* FeCrVO7 [R3]: r²SCAN+U crystallographic density Dx 2.76 g/cm³, energy above the lowest-energy combination of other phases -3 meV per atom
* Ba2PdTe4 [Immm]: r²SCAN+rVV10 crystallographic density Dx 6.26 g/cm³, energy above the lowest-energy combination of other phases 148 meV per atom, cohesive energy 3.91 eV/atom, DOS at the Fermi level 0.34 per eV per atom
* Nb2CuZn3 [R-3m]: DFT (r2SCAN) crystallographic density Dx 8.53 g/cm³, energy above the lowest-energy combination of other phases 9 meV per atom, cohesive energy 3.70 eV/atom, DOS at the Fermi level 0.57 per eV per atom
* CoVO3F [Pc, monoclinic]: r²SCAN+U crystallographic density Dx 4.59 g/cm³, energy above the lowest-energy combination of other phases 26 meV per atom